r²SCAN+rVV10 gives C<sub>12</sub>H<sub>10</sub>N<sub>4</sub>O<sub>2</sub> (P2<sub>1</sub>/c) a nearest-neighbour H–N distance of 1.03 Å, a nearest-neighbour C–H distance of 1.08 Å, a nearest-neighbour C–O distance of 1.23 Å and a nearest-neighbour C–N distance of 1.33 Å.
r2SCAN predicts that YWO4Br (C2/m) has a nearest-neighbour W–O distance of 1.76 Å, a nearest-neighbour Y–O distance of 2.28 Å and a nearest-neighbour Y–Br distance of 2.88 Å.
r2SCAN gives PtRuVW (Pmmm) a nearest-neighbour V–Pt distance of 2.70 Å and a nearest-neighbour W–Ru distance of 2.70 Å.
r²SCAN+U predicts that Cs2VOF4·H2O (C2/c) has a nearest-neighbour O–H distance of 0.98 Å, a nearest-neighbour V–O distance of 1.62 Å, a nearest-neighbour H–F distance of 1.71 Å, a nearest-neighbour V–F distance of 1.92 Å and a nearest-neighbour Cs–F distance of 2.94 Å.